Computed values

Q: What does r2SCAN give for Y3PtGa3Sn2 (No. 189)?
A: The absorptive part of the interband relative permittivity at 3 eV is 15 and the absorptive part of the interband relative permittivity at 5 eV is 7.1.

Q: What does r2SCAN give for La4NS3 (No. 139)?
A: The absorptive part of the interband relative permittivity at 3 eV is 3.1 and the absorptive part of the interband relative permittivity at 5 eV is 4.7.

Q: What does r2SCAN+rVV10 give for ZrNbTe3 (C2/m)?
A: The absorptive part of the interband relative permittivity at 3 eV is 16 and the absorptive part of the interband relative permittivity at 5 eV is 12.

Task: estimate the r2SCAN result for Pd2AuZn (No. 225).
Answer: absorptive part of the interband relative permittivity at 0.5 eV 20, absorptive part of the interband relative permittivity at 0.75 eV 29, absorptive part of the interband relative permittivity at 1 eV 32, absorptive part of the interband relative permittivity at 1.25 eV 31, absorptive part of the interband relative permittivity at 1.5 eV 25 and absorptive part of the interband relative permittivity at 2 eV 17

Q: What does r2SCAN give for YRhGe2 (No. 166)?
A: The absorptive part of the interband relative permittivity at 0.5 eV is 34, the absorptive part of the interband relative permittivity at 0.75 eV is 28, the absorptive part of the interband relative permittivity at 1 eV is 29, the absorptive part of the interband relative permittivity at 1.25 eV is 23, the absorptive part of the interband relative permittivity at 1.5 eV is 19 and the absorptive part of the interband relative permittivity at 2 eV is 12.

Task: estimate the r2SCAN result for Ni2PdPt (No. 65).
Answer: absorptive part of the interband relative permittivity at 0.5 eV 123, absorptive part of the interband relative permittivity at 0.75 eV 60, absorptive part of the interband relative permittivity at 1 eV 42, absorptive part of the interband relative permittivity at 1.25 eV 34, absorptive part of the interband relative permittivity at 1.5 eV 30 and absorptive part of the interband relative permittivity at 2 eV 20

Task: estimate the r2SCAN result for Y3GaN2 (No. 194).
Answer: absorptive part of the interband relative permittivity at 0.5 eV 13, absorptive part of the interband relative permittivity at 0.75 eV 11, absorptive part of the interband relative permittivity at 1 eV 9.2, absorptive part of the interband relative permittivity at 1.25 eV 17, absorptive part of the interband relative permittivity at 1.5 eV 15 and absorptive part of the interband relative permittivity at 2 eV 9.3

Q: What does r2SCAN give for TaSn (No. 198)?
A: The absorptive part of the interband relative permittivity at 3 eV is 12 and the absorptive part of the interband relative permittivity at 5 eV is 14.

Task: estimate the r2SCAN result for Pd8AlSn2 (No. 71).
Answer: absorptive part of the interband relative permittivity at 0.5 eV 41, absorptive part of the interband relative permittivity at 0.75 eV 37, absorptive part of the interband relative permittivity at 1 eV 38, absorptive part of the interband relative permittivity at 1.25 eV 33, absorptive part of the interband relative permittivity at 1.5 eV 25 and absorptive part of the interband relative permittivity at 2 eV 18

Task: estimate the r2SCAN result for SrIr2Ga2 (Fddd).
Answer: absorptive part of the interband relative permittivity at 3 eV 13 and absorptive part of the interband relative permittivity at 5 eV 4.9

Task: estimate the r2SCAN result for VRh2Ir (No. 38).
Answer: absorptive part of the interband relative permittivity at 3 eV 31 and absorptive part of the interband relative permittivity at 5 eV 8.3

Task: estimate the r2SCAN result for Sc3As2 (No. 62).
Answer: absorptive part of the interband relative permittivity at 3 eV 12 and absorptive part of the interband relative permittivity at 5 eV 9.3

Q: What does r2SCAN give for Pd7AsP2 (No. 139)?
A: The absorptive part of the interband relative permittivity at 0.5 eV is 54, the absorptive part of the interband relative permittivity at 0.75 eV is 80, the absorptive part of the interband relative permittivity at 1 eV is 51, the absorptive part of the interband relative permittivity at 1.25 eV is 34, the absorptive part of the interband relative permittivity at 1.5 eV is 22 and the absorptive part of the interband relative permittivity at 2 eV is 18.

Q: What does r2SCAN give for Zr3Mn2Au (No. 123)?
A: The absorptive part of the interband relative permittivity at 3 eV is 11 and the absorptive part of the interband relative permittivity at 5 eV is 7.8.

Q: What does r2SCAN+rVV10 give for Bi3Se4 (No. 166)?
A: The absorptive part of the interband relative permittivity at 0.5 eV is 45, the absorptive part of the interband relative permittivity at 0.75 eV is 18, the absorptive part of the interband relative permittivity at 1 eV is 13, the absorptive part of the interband relative permittivity at 1.25 eV is 11, the absorptive part of the interband relative permittivity at 1.5 eV is 8.7 and the absorptive part of the interband relative permittivity at 2 eV is 14.

Q: What does r2SCAN+rVV10 give for BaCu2Sb4 (No. 70)?
A: The absorptive part of the interband relative permittivity at 0.5 eV is 18, the absorptive part of the interband relative permittivity at 0.75 eV is 15, the absorptive part of the interband relative permittivity at 1 eV is 13, the absorptive part of the interband relative permittivity at 1.25 eV is 12, the absorptive part of the interband relative permittivity at 1.5 eV is 17 and the absorptive part of the interband relative permittivity at 2 eV is 16.

Q: What does r2SCAN give for Sc3RhGaAl2Si2 (Amm2)?
A: The absorptive part of the interband relative permittivity at 3 eV is 17 and the absorptive part of the interband relative permittivity at 5 eV is 9.6.

Task: estimate the r2SCAN result for Sr2NiAsN (No. 123).
Answer: absorptive part of the interband relative permittivity at 3 eV 6.2 and absorptive part of the interband relative permittivity at 5 eV 6.6

Task: estimate the r2SCAN result for Pt3B (No. 182).
Answer: absorptive part of the interband relative permittivity at 3 eV 9.7 and absorptive part of the interband relative permittivity at 5 eV 9.4

Task: estimate the r2SCAN result for BaSc4Al5 (No. 123).
Answer: absorptive part of the interband relative permittivity at 3 eV 12 and absorptive part of the interband relative permittivity at 5 eV 5.9

Task: estimate the r2SCAN result for CaZnAl (R-3m).
Answer: absorptive part of the interband relative permittivity at 0.5 eV 89, absorptive part of the interband relative permittivity at 0.75 eV 82, absorptive part of the interband relative permittivity at 1 eV 56, absorptive part of the interband relative permittivity at 1.25 eV 36, absorptive part of the interband relative permittivity at 1.5 eV 26 and absorptive part of the interband relative permittivity at 2 eV 15

Task: estimate the r2SCAN+rVV10 result for BaCaCuAl (No. 160).
Answer: absorptive part of the interband relative permittivity at 0.5 eV 60, absorptive part of the interband relative permittivity at 0.75 eV 43, absorptive part of the interband relative permittivity at 1 eV 31, absorptive part of the interband relative permittivity at 1.25 eV 25, absorptive part of the interband relative permittivity at 1.5 eV 20 and absorptive part of the interband relative permittivity at 2 eV 8.3

Q: What does r2SCAN give for PtAgAu3 (No. 15)?
A: The absorptive part of the interband relative permittivity at 0.5 eV is 79, the absorptive part of the interband relative permittivity at 0.75 eV is 29, the absorptive part of the interband relative permittivity at 1 eV is 15, the absorptive part of the interband relative permittivity at 1.25 eV is 15, the absorptive part of the interband relative permittivity at 1.5 eV is 14 and the absorptive part of the interband relative permittivity at 2 eV is 13.

Q: What does r2SCAN give for La2NiPN (No. 11)?
A: The absorptive part of the interband relative permittivity at 3 eV is 9.1 and the absorptive part of the interband relative permittivity at 5 eV is 7.8.

Q: What does r2SCAN give for Mg3In4Al (No. 139)?
A: The absorptive part of the interband relative permittivity at 3 eV is 5.6 and the absorptive part of the interband relative permittivity at 5 eV is 1.0.

Task: estimate the r2SCAN result for BaCu2GaAl2 (Cmcm).
Answer: absorptive part of the interband relative permittivity at 0.5 eV 34, absorptive part of the interband relative permittivity at 0.75 eV 20, absorptive part of the interband relative permittivity at 1 eV 24, absorptive part of the interband relative permittivity at 1.25 eV 35, absorptive part of the interband relative permittivity at 1.5 eV 36 and absorptive part of the interband relative permittivity at 2 eV 28

Q: What does r2SCAN+rVV10 give for AgTeSe2 (No. 123)?
A: The absorptive part of the interband relative permittivity at 3 eV is 2.4 and the absorptive part of the interband relative permittivity at 5 eV is 4.7.

Q: What does r2SCAN give for Ca8MgCu2 (No. 12)?
A: The absorptive part of the interband relative permittivity at 3 eV is 2.7 and the absorptive part of the interband relative permittivity at 5 eV is 2.7.

Task: estimate the r2SCAN result for HoB4 (P4/mbm).
Answer: absorptive part of the interband relative permittivity at 3 eV 8.1 and absorptive part of the interband relative permittivity at 5 eV 8.6

Q: What does r2SCAN give for LaScIn2 (No. 225)?
A: The absorptive part of the interband relative permittivity at 3 eV is 12 and the absorptive part of the interband relative permittivity at 5 eV is 10.

Task: estimate the r2SCAN result for Ir2NiGa (Fm-3m).
Answer: absorptive part of the interband relative permittivity at 3 eV 17 and absorptive part of the interband relative permittivity at 5 eV 7.4

Q: What does r2SCAN give for YRhIrGa2 (No. 119)?
A: The absorptive part of the interband relative permittivity at 3 eV is 9.2 and the absorptive part of the interband relative permittivity at 5 eV is 8.1.